Sr3Al2In4 [C2/m] by HSEsol => cell volume V (18 atoms) 506.8 Å³
tetragonal NiCu2Au [P4/mmm] by r2SCAN => cell volume (4 atoms) 50.84 Å³, volume per atom 12.71 Å³